First-principles data

Q: What does r²SCAN give for BaSr2LaRh (space group #123)?
A: The energy above hull (E_hull) is 109 meV per atom, the energy of cohesion is 3.22 eV per atom, the total density of states (TDOS) at EF is 0.82 per eV per atom, the γ_band is 9.65 mJ/(mol K²) and the density is 4.31 g cm⁻³.

Task: estimate the r²SCAN result for Mg2AgZn16 (space group #160).
Answer: energy above hull (E_hull) 40 meV per atom, energy of cohesion 1.60 eV per atom, total density of states (TDOS) at EF 0.26 per eV per atom, γ_band 11.4 mJ/(mol K²) and density 6.84 g cm⁻³

Q: What does r²SCAN give for CrAmS3 (space group #62)?
A: The energy above hull (E_hull) is 13 meV per atom, the energy of cohesion is 4.44 eV per atom, the total density of states (TDOS) at EF is 0.78 per eV per atom, the γ_band is 9.15 mJ/(mol K²), the density is 6.86 g cm⁻³ and the heat of formation with spin-orbit effects included is -1.536 eV per atom.

Task: estimate the r²SCAN result for Sc3Hf2Sb3 (space group #193).
Answer: energy above hull (E_hull) 42 meV per atom, energy of cohesion 4.87 eV per atom, total density of states (TDOS) at EF 0.49 per eV per atom, γ_band 9.28 mJ/(mol K²), density 7.93 g cm⁻³ and heat of formation with spin-orbit effects included -0.817 eV per atom

Q: What does r²SCAN give for Y2PdAg6 (space group #12)?
A: The energy above hull (E_hull) is 68 meV per atom, the energy of cohesion is 3.56 eV per atom, the total density of states (TDOS) at EF is 0.38 per eV per atom, the γ_band is 8.01 mJ/(mol K²) and the density is 8.85 g cm⁻³.

Task: estimate the r2SCAN+rVV10 result for Fr2CuAsI6 (space group #225).
Answer: energy above hull (E_hull) 51 meV per atom, total density of states (TDOS) at EF 0.03 per eV per atom, γ_band 0.7 mJ/(mol K²), density 5.95 g cm⁻³ and heat of formation with spin-orbit effects included -0.801 eV per atom

Q: What does r²SCAN give for YAu6In (space group #25)?
A: The energy above hull (E_hull) is 41 meV per atom, the energy of cohesion is 3.80 eV per atom, the total density of states (TDOS) at EF is 0.32 per eV per atom, the γ_band is 6.08 mJ/(mol K²), the density is 15.1 g cm⁻³ and the heat of formation with spin-orbit effects included is -0.421 eV per atom.

Task: estimate the r²SCAN result for ordered Ba0.5Ca0.5CuSi (space group #164).
Answer: energy above hull (E_hull) 53 meV per atom, energy of cohesion 3.90 eV per atom, total density of states (TDOS) at EF 0.69 per eV per atom, γ_band 4.89 mJ/(mol K²) and density 4.44 g cm⁻³

Task: estimate the r²SCAN result for Pd3CuZn4 (space group #123).
Answer: energy above hull (E_hull) 12 meV per atom, energy of cohesion 3.22 eV per atom, total density of states (TDOS) at EF 0.26 per eV per atom, γ_band 4.96 mJ/(mol K²) and density 9.86 g cm⁻³

Q: What does r²SCAN give for Ca2Rh4GaSn3 (space group #115)?
A: The energy above hull (E_hull) is 27 meV per atom, the energy of cohesion is 4.53 eV per atom, the total density of states (TDOS) at EF is 0.47 per eV per atom, the γ_band is 11.0 mJ/(mol K²), the density is 7.42 g cm⁻³ and the heat of formation with spin-orbit effects included is -0.670 eV per atom.

Q: What does r²SCAN give for Ba2YPdO6 (space group #225)?
A: The energy above hull (E_hull) is 18 meV per atom, the energy of cohesion is 5.32 eV per atom, the total density of states (TDOS) at EF is 0.54 per eV per atom, the γ_band is 12.8 mJ/(mol K²) and the density is 6.47 g cm⁻³.

Q: What does r²SCAN give for Ti7P4 (space group #12)?
A: The energy above hull (E_hull) is 0.0 meV per atom, the energy of cohesion is 5.44 eV per atom, the total density of states (TDOS) at EF is 0.64 per eV per atom, the γ_band is 16.5 mJ/(mol K²) and the density is 4.67 g cm⁻³.

Q: What does r²SCAN give for Hf3Al3C5 (space group #194)?
A: The energy above hull (E_hull) is 0.0 meV per atom, the energy of cohesion is 6.89 eV per atom, the total density of states (TDOS) at EF is 0.07 per eV per atom, the γ_band is 2.0 mJ/(mol K²), the density is 8.60 g cm⁻³ and the heat of formation with spin-orbit effects included is -0.712 eV per atom.

Q: What does r²SCAN give for Ba2Pd3P (space group #25)?
A: The energy above hull (E_hull) is 95 meV per atom, the energy of cohesion is 4.08 eV per atom, the total density of states (TDOS) at EF is 0.44 per eV per atom, the γ_band is 6.30 mJ/(mol K²) and the density is 6.83 g cm⁻³.

Task: estimate the r²SCAN result for ZrPdCu4 (space group F-43m).
Answer: energy above hull (E_hull) 0.0 meV per atom, energy of cohesion 4.57 eV per atom, total density of states (TDOS) at EF 0.30 per eV per atom, γ_band 4.32 mJ/(mol K²) and density 9.29 g cm⁻³

Q: What does r²SCAN give for ordered Ba0.75Sr0.1875Ca0.0625 (space group #123)?
A: The energy above hull (E_hull) is 11 meV per atom, the energy of cohesion is 2.00 eV per atom, the total density of states (TDOS) at EF is 0.84 per eV per atom, the γ_band is 1.99 mJ/(mol K²) and the density is 3.17 g cm⁻³.